Calculated properties

We ran r2SCAN+U on ordered inverse spinel Mg2TiO4 and found that its formation energy is -3.2 eV atom⁻¹. Experiment gives Mg2TiO4 (Fd-3m) a formation enthalpy of -2164 kJ/mol (298 K).